First-principles data

When Ni4PdAl5 (P4/mmm, no. 123) is calculated with r²SCAN, the E_hull is 13 meV/atom, the cohesive energy (E_coh) is 4.78 eV atom⁻¹, the Fermi-level density of states is 0.38 per eV per atom, the γ_bare is 9.1 mJ/(mol K²) and the density is 6.46 g/cm3. We ran r²SCAN on Hf6Ni7Al16 (Fm-3m, no. 225) and found that its E_hull is 0.0 meV/atom, its cohesive energy (E_coh) is 5.07 eV atom⁻¹, its Fermi-level density of states is 0.35 per eV per atom, its γ_bare is 23.8 mJ/(mol K²), its density is 7.45 g/cm3 and its formation energy with SOC is -0.652 eV atom⁻¹. We ran r²SCAN on Y4Fe3Al16 (P4/mmm, no. 123) and found that its E_hull is 44 meV/atom, its cohesive energy (E_coh) is 4.21 eV atom⁻¹, its Fermi-level density of states is 0.32 per eV per atom, its γ_bare is 17.2 mJ/(mol K²) and its density is 3.87 g/cm3. We ran r²SCAN on Cu3TiSe4 (P-43m, no. 215) and found that its E_hull is 0.0 meV/atom, its cohesive energy (E_coh) is 3.95 eV atom⁻¹, its Fermi-level density of states is 1.10 per eV per atom, its γ_bare is 20.72 mJ/(mol K²) and its density is 5.16 g/cm3. When Y3PdTe2 (C2/m, no. 12) is calculated with r²SCAN+rVV10, the E_hull is 44 meV/atom, the cohesive energy (E_coh) is 5.06 eV atom⁻¹, the Fermi-level density of states is 0.56 per eV per atom, the γ_bare is 7.86 mJ/(mol K²), the density is 6.28 g/cm3 and the formation energy with SOC is -1.304 eV atom⁻¹. We ran r²SCAN on Ag2Au6Ga (Immm) and found that its E_hull is 93 meV/atom, its cohesive energy (E_coh) is 3.24 eV atom⁻¹, its Fermi-level density of states is 0.24 per eV per atom, its γ_bare is 5.22 mJ/(mol K²), its density is 13.77 g/cm3 and its formation energy with SOC is -0.008 eV atom⁻¹. We ran r²SCAN on Ni5Al2 (Cccm, no. 66) and found that its E_hull is 105 meV/atom, its cohesive energy (E_coh) is 4.71 eV atom⁻¹, its Fermi-level density of states is 0.50 per eV per atom, its γ_bare is 8.19 mJ/(mol K²) and its density is 7.18 g/cm3. We ran r²SCAN+rVV10 on BaPdPtSb2 (I4/mmm, no. 139) and found that its E_hull is 11 meV/atom, its cohesive energy (E_coh) is 4.56 eV atom⁻¹, its Fermi-level density of states is 0.36 per eV per atom, its γ_bare is 4.25 mJ/(mol K²), its density is 9.32 g/cm3 and its formation energy with SOC is -0.868 eV atom⁻¹. We ran r²SCAN+rVV10 on K3CaCe2S6 (C2/m, no. 12) and found that its E_hull is 0.0 meV/atom, its cohesive energy (E_coh) is 4.75 eV atom⁻¹, its Fermi-level density of states is 0.89 per eV per atom, its γ_bare is 25.3 mJ/(mol K²) and its density is 3.25 g/cm3. We ran r²SCAN on Ba3Al2SnGe (Imm2) and found that its E_hull is 10 meV/atom, its cohesive energy (E_coh) is 3.52 eV atom⁻¹, its Fermi-level density of states is 0.36 per eV per atom, its γ_bare is 5.95 mJ/(mol K²), its density is 4.57 g/cm3 and its formation energy with SOC is -0.605 eV atom⁻¹. When Mg2Ag5In (Pbam) is calculated with r²SCAN, the E_hull is 12 meV/atom, the cohesive energy (E_coh) is 2.65 eV atom⁻¹, the Fermi-level density of states is 0.26 per eV per atom, the γ_bare is 4.80 mJ/(mol K²) and the density is 8.03 g/cm3. When ScNi5 (F-43m, no. 216) is calculated with r²SCAN, the E_hull is 41 meV/atom, the cohesive energy (E_coh) is 4.78 eV atom⁻¹, the Fermi-level density of states is 1.06 per eV per atom, the γ_bare is 15.00 mJ/(mol K²) and the density is 7.69 g/cm3. We ran r²SCAN+rVV10 on SrY4Se6 (Cmcm, no. 63) and found that its E_hull is 25 meV/atom, its cohesive energy (E_coh) is 5.42 eV atom⁻¹, its Fermi-level density of states is 0.30 per eV per atom, its γ_bare is 7.7 mJ/(mol K²) and its density is 5.32 g/cm3. We ran r²SCAN on CaCu5-type NdIr5 (remark: 4f levels left out) and found that its E_hull is 91 meV/atom, its Fermi-level density of states is 1.22 per eV per atom, its γ_bare is 17.22 mJ/(mol K²), its density is 17.43 g/cm3 and its formation energy with SOC is -0.333 eV atom⁻¹. When Ba8PdN2 (C2/m, no. 12) is calculated with r²SCAN+rVV10, the E_hull is 51 meV/atom, the cohesive energy (E_coh) is 3.31 eV atom⁻¹, the Fermi-level density of states is 0.47 per eV per atom, the γ_bare is 12.2 mJ/(mol K²) and the density is 3.69 g/cm3. When RuPdGaAl (Pmmm) is calculated with r²SCAN, the E_hull is 26 meV/atom, the cohesive energy (E_coh) is 4.91 eV atom⁻¹, the Fermi-level density of states is 0.27 per eV per atom, the γ_bare is 2.56 mJ/(mol K²) and the density is 9.23 g/cm3.